Computed values

## Ge1 Mg2 O6 Si1 (R3, No. 146)
DFT-PBE results
conventional cell volume (hexagonal axes): 283.2 Å³
number of atoms in the cell: 30

## O8 Si1 Sn3 (P-4m2, No. 115)
DFT-r2SCAN results
cell volume: 303.4 Å³
number of atoms in the cell: 12